| Compound | Space group | Functional | Bulk modulus in the Reuss approximation at T = 300 K from the r2SCAN meta-GGA [GPa] |
|---|---|---|---|
| Lu2Sn2O7 | Fd-3m | r2SCAN, Reuss's bound at 300 K | 184.2 |